First-principles data

r2SCAN meta-GGA predicts that BiGa₂IrO₈ in Cmmm has a formation energy relative to the convex hull of 35 meV atom⁻¹, a crystal binding energy relative to isolated atoms of 4.51 eV/atom, a theoretical density of 8.34 g/cm^3 and a formation enthalpy with spin-orbit coupling of -1.328 eV/atom.
r2SCAN+rVV10 gives K₄Y₃MnTe₈ in R-3m a formation enthalpy of -1.41 eV/atom.
r2SCAN meta-GGA predicts that Sc₄Pd₂CuAl in R-3m has an asymmetry parameter of the electric field gradient at Al of 0.00, a modulus of the aluminum nuclear quadrupole coupling e²Qq/h of 1.92 MHz and a highest NQR transition frequency for Al of 0.576 MHz.
HSE06 hybrid DFT gives InTi₅ in P-6m2 (at p = 10 GPa) a lowest q = 0 optical phonon frequency ν_opt (minus sign if imaginary) of 71.56 cm-1.
HSE06+D3 predicts that LiH₃SO in C2/m has a theoretical density of 1.405 g/cm^3, an average nearest-neighbor distance of 1.335 Å, a lattice constant a of 7.754 Å, a lattice constant b of 9.343 Å, a c-axis length of 4.058 Å and a β (conventional cell) of 111.1 deg.
GGA-PBEsol gives the Gd_Cd defect in CdSiP₂ chalcopyrite (sublattice concentration 1/8) a ΔE_sub of -0.46 eV.
r2SCAN meta-GGA predicts that Cu2MnGeTe2S2 in C2 has a S 3p-band center vs. VBM (occupied states) of -4.28 eV.
MACE-MPA-0 (machine-learned potential) predicts that KC in Immm has a formation enthalpy of 0.17 eV/atom.
r2SCAN meta-GGA gives NbPdP₂ in Pnma a colour parameter L* of 75, a redness (a*) of 2, a CIELAB b* of 1 and a CIELAB chroma C* of 2.
r2SCAN meta-GGA gives Zr₃TiNb₃N₈ in R-3m a ρ × λ (worst axis) of 14.0 ×10⁻¹⁶ Ω m².
r2SCAN meta-GGA predicts that Pd₆InSb₂ in P-62m has a total DOS at the Fermi energy calculated with SOC of 0.19 per eV per atom.
r2SCAN meta-GGA gives SrNb₃S₆ in P6₃/mcm a modulus of the sulfur nuclear quadrupole coupling e²Qq/h of 4.08 MHz and a highest NQR transition frequency for S of 2.06 MHz.
r2SCAN meta-GGA gives SrMgPdCu in R3m a ħω_p (intraband, unscreened) of 5.07 eV, a lowest unscreened intraband plasma energy over electric-field directions of 3.81 eV, a lowest volume plasmon energy Ep of 6.72 eV, a −ε1/ε2 at 633 nm of 1.4 and an absorptance averaged over the solar spectrum in the opaque limit of 32 %.
r2SCAN meta-GGA predicts that Ba₂ZnAmO₆ in Fm-3m has a max. atomic-sphere spin moment ms of 3.24 μB.
r2SCAN meta-GGA predicts that Mg14ZnSi in Amm2 has a ħω_p (intraband, unscreened) of 5.11 eV, a lowest unscreened intraband plasma energy over electric-field directions of 5.00 eV, a lowest volume plasmon energy Ep of 11.55 eV, a −ε1/ε2 at 633 nm of 2.0, an absorptance averaged over the solar spectrum in the opaque limit of 14 % and a fraction of daylight transmitted by a 10-nm-thick film of 19 %.
r2SCAN meta-GGA gives the Hᵢ-B_Be associate in α-BeO (remark: B_Be–H_i(-4) may not be converged) a transition level (2-/4-) above Ev of 7.82 eV.
r2SCAN meta-GGA gives LiLa₂Al₃ in R-3m an absorption cross section per particle volume (C_abs/V) for a small sphere immersed in water, 400 to 700 nm of 14 μm²/μm³ and an absorption cross section per particle volume (C_abs/V) for a small sphere immersed in water, 700 to 1350 nm of 3.9 μm²/μm³.
DFT-LDA predicts that the (11-20) surface of LiTl2GaF6 in P-3m1 (11.7 Å film) has a surface ionization energy of 7.59 eV.
r2SCAN meta-GGA gives Na3Mn2PuS6 in C2/m an average volume per atom of 20.3 Å^3/atom.
r2SCAN meta-GGA gives Sc₈CoNi₂ in C2/m a modulus of the nickel nuclear quadrupole coupling e²Qq/h of 11.0 MHz and a highest NQR transition frequency for Ni of 5.98 MHz.
HSE06 hybrid DFT predicts that Na₃YbBr₆ in C2 has a calculated direct gap Eg^dir of 2.65 eV.
r2SCAN meta-GGA predicts that LaRuGe3 in I4mm has a modulus of the ruthenium nuclear quadrupole coupling e²Qq/h of 16.3 MHz and a highest NQR transition frequency for Ru of 4.88 MHz.
r2SCAN meta-GGA gives ZrMo₄ in I4/m a density of states at the Fermi energy of 0.53 per eV per atom.
r2SCAN+rVV10 with HSE06 band edges predicts that the V_Ca defect in BaCaTe₄ in P4/nbm (at the chemical potential limit most favorable to the defect) (remark: further charges may be stable) has a defect formation energy of the -2 charge state for EF at the valence band edge of 0.82 eV.